Formula, Space group, Method, Result
rhombohedral diantimony triselenide, -, optB86b-vdW, "volume of the conventional unit cell (hexagonal axes, 15 atoms) 405.5 Å³"
cadmium zirconium nitride Cd2ZrN2, P-3m1, SG4, volume of the conventional unit cell (5 atoms) 72.53 Å³
TiSe2, Pnma, GGA-PBEsol, volume of the conventional unit cell (12 atoms) 212.7 Å³
intermetallic Pd2Au3In3, P-62m, r2SCAN+rVV10, volume of the conventional unit cell (Z = 1) 144.9 Å³
barium lead fluoride Ba2PbF6, Immm, GGA-PBEsol, volume of the conventional unit cell (Z = 2) 335.6 Å³
CaPtZn2, Cmcm, r²SCAN, volume of the conventional unit cell 301.3 Å³; number of formula units Z 4
Na3Sr3Zn3Bi2As, Imm2, GGA-PBEsol, volume of the conventional unit cell 648.6 Å³; number of formula units Z 2
lanthanum platinum germanide LaPtGe3, I4mm, r²SCAN, volume of the conventional unit cell (10 atoms) 203.1 Å³
potassium silver thorium chloride KAgThCl6, P-3, r2SCAN+rVV10, volume of the conventional unit cell (Z = 2) 440.5 Å³
In2SbAs, Pmm2, PET-OMAD-S+D3(BJ) (machine-learned potential), volume of the conventional unit cell (12 atoms) 363.2 Å³
lanthanum gallium garnet, Ia-3d, r²SCAN, volume of the conventional unit cell 2030 Å³; number of formula units Z 8
face-centered cubic metallic silver, -, EAM (force field), volume of the conventional unit cell 68.40 Å³; number of atoms in the cell 4
CoPtGeSi, Pmn2_1, GGA-PBEsol, volume of the conventional unit cell 111.1 Å³; number of formula units Z 2
SnGe2STe2, Cm, r²SCAN, volume of the conventional unit cell 328.4 Å³; number of formula units Z 2
Li2AgNbSi4O12, P2_1, r²SCAN, volume of the conventional unit cell (Z = 2) 455.2 Å³
B1 zinc monoxide, -, LDA, volume of the conventional unit cell (Z = 4) 74.36 Å³
barium zirconium sulfide Ba4Zr3S10, I4/mmm, GGA-PBEsol, volume of the conventional unit cell (34 atoms) 869.4 Å³; volume per atom 25.57 Å³
TlRu(SO4)2, R-3, r²SCAN, volume of the conventional unit cell (hexagonal axes) 499.3 Å³; number of atoms in the cell 36
ThSi2-type barium digermanide, I4_1/amd, PBE0, volume of the conventional unit cell (12 atoms) 337.7 Å³
Y4NS3, I4/mmm, HSE06, volume of the conventional unit cell (Z = 2) 311.2 Å³
beryllium mercury zinc telluride BeHgZn2Te4, R3m, r²SCAN, volume of the conventional unit cell (hexagonal axes) 688.9 Å³; number of atoms in the cell 24
yttrium manganese phosphide Y2Mn3P4, P2_1/m, r2SCAN+rVV10, volume of the conventional unit cell (18 atoms) 362.9 Å³
intermetallic MnCu4Zn5, P4/mmm, PET-OMat-S (machine-learned potential), volume of the conventional unit cell (Z = 1) 130.3 Å³; volume per atom 13.03 Å³
In31TcTe16Se32, Cm, r2SCAN+rVV10, volume of the conventional unit cell (Z = 2) 5397 Å³